- monoclinic intermetallic Cu5Sn (P2/m): BEEF-vdW cell volume V (Z = 1) 84.41 Å³, volume per atom 14.07 Å³
- Pd (Fm-3m): SCAN cell volume V 59.03 Å³, number of atoms in the cell 4
- cubic intermetallic TaTi2 (Fd-3m): PET-OMat-S (machine-learned potential) cell volume V 417.1 Å³, number of formula units Z 8
- C11H6ClO3P (P-1): DFT (LDA) cell volume V 450.8 Å³, number of atoms in the cell 44, volume per atom 10.25 Å³
- T2-MgAl2C2: r2SCAN+rVV10 cell volume V (5 atoms) 56.50 Å³
- Ga3AlN3P (P3m1): PET-OMAD-S (machine-learned potential) cell volume V (8 atoms) 104.1 Å³, volume per atom 13.02 Å³
- monoclinic ZnIn2GeN4 (Pc): DFT (r2SCAN) cell volume V 213.1 Å³, number of atoms in the cell 16
- orthorhombic CsCdBS3 (Aem2): DFT (r2SCAN) cell volume V 679.0 Å³, number of atoms in the cell 24, volume per atom 28.29 Å³
- tetragonal intermetallic Nb3Pt4 (I4/mmm): HISS cell volume V 227.9 Å³, number of atoms in the cell 14, volume per atom 16.28 Å³
- orthorhombic Ge2N2O (Cmc21): DFT (PBEsol) cell volume V 277.2 Å³, number of atoms in the cell 20
- orthorhombic Co3Ni2Si10 (cobalt nickel silicide) (Immm): DFT (PBEsol) cell volume V (Z = 2) 378.2 Å³
- rhombohedral intermetallic YNi2Zn (R-3m): hybrid DFT (HSE06) cell volume V (hexagonal axes) 197.4 Å³, number of atoms in the cell 12
- TlThTe2Br (P21/m): r2SCAN+rVV10 cell volume V 388.2 Å³, number of atoms in the cell 10
- rhombohedral Ti3NbC2N2 (R-3m): DFT (r2SCAN) cell volume V (hexagonal axes) 243.3 Å³, number of formula units Z 3
- monoclinic InGaAl2Sb4 (indium gallium aluminum antimonide) (C2/m): MACE-MPA-0 (machine-learned potential) cell volume V 401.9 Å³, number of formula units Z 2, volume per atom 25.12 Å³
- monoclinic Bi3SbSe2Te4 (Pm): r2SCAN+D3(BJ) cell volume V (10 atoms) 325.0 Å³
- Heusler Ru2MnSi: r2SCANh cell volume V (16 atoms) 203.2 Å³
- monoclinic C4Se6 (P21/c): rVV10 cell volume V (Z = 2) 445.5 Å³
- tetragonal GeBiSbS4 (I-4m2): DFT (PBEsol) cell volume V (14 atoms) 326.4 Å³, volume per atom 23.31 Å³
- cubic intermetallic CuGaAl (F-43m): r2SCAN+rVV10 cell volume V (Z = 4) 185.4 Å³
- cubic intermetallic CaPb3 (Pm-3m): DFT (PBEsol) cell volume V 115.2 Å³, number of formula units Z 1
- rhombohedral InGaSbAs (R3m): DFT (PBEsol) cell volume V (hexagonal axes) 343.2 Å³, number of formula units Z 3
- stannite Cu2CoSnS4: r2SCAN0 cell volume V 316.3 Å³, number of formula units Z 2, volume per atom 19.77 Å³
- rhombohedral Ni2InRuO6 (nickel indium ruthenium oxide) (R3): DFT (r2SCAN) cell volume V (hexagonal axes, Z = 3) 317.1 Å³
- rhombohedral Hg2W3MoSe6S2 (R-3m): r2SCAN+rVV10 cell volume V (hexagonal axes) 1781 Å³, number of atoms in the cell 84, volume per atom 21.20 Å³
- cubic NaBaSrO6At (F-43m): PET-MAD-S 1.6 (machine-learned potential) cell volume V 591.5 Å³, number of formula units Z 4
- rhombohedral LiBiSi2O6 (R3): DFT (r2SCAN) cell volume V (hexagonal axes) 273.8 Å³, number of formula units Z 3
- cubic ZrNbCl6 (zirconium niobium chloride) (Fm-3m): DFT (PBEsol) cell volume V 930.9 Å³, number of atoms in the cell 32, volume per atom 29.09 Å³
- pyrite-type MgTe2: r2SCAN+rVV10 cell volume V (12 atoms) 349.9 Å³
- elpasolite Cs2LiLaCl6: PET-OMat-S (machine-learned potential) cell volume V (40 atoms) 1275 Å³
- orthorhombic Sc2HfN3 (scandium hafnium nitride) (Immm): DFT (r2SCAN) cell volume V (Z = 2) 136.9 Å³, volume per atom 11.41 Å³
- trigonal intermetallic Rb2Pt6Hg (P-3m1): DFT (r2SCAN) cell volume V (9 atoms) 186.6 Å³, volume per atom 20.73 Å³